Calculated properties

Sn<sub>3</sub>La<sub>5</sub>Ba (space group P6<sub>3</sub>/mcm, no. 193)
functional: r2SCAN meta-GGA
occupation n_5p per Ba atom: 5.9
centroid of the occupied Ba 5p PDOS (E<sub>F</sub> = 0): -14.43 eV
occupation n_5d per La atom: 2.2
centroid of the occupied La 5d PDOS (E<sub>F</sub> = 0): -1.49 eV
occupation n_4f per La atom: 0.1
centroid of the occupied La 4f PDOS (E<sub>F</sub> = 0): -1.10 eV